Simulation summary

| compound | symmetry | method | remark | ΔH_mix relative to Sn4C2AsSe (P-6m2) and Sn4C2PSe (P-6m2) [meV atom⁻¹] |
|---|---|---|---|---|
| Sn8C4AsPSe2 | Imm2 | HSE12 | doubtful: it includes the strain energy of another functional's geometry | 0.652 |